Calculated properties

compound  space group  functional  result
Mo3S4  R-3  CHGNet 0.3.0 (machine-learned potential)  cell volume V (hexagonal axes, 42 atoms) 836.4 Å³
Rh3Zn2Sb  P-3m1  r2SCAN+SOC  cell volume V 87.07 Å³; number of atoms in the cell 6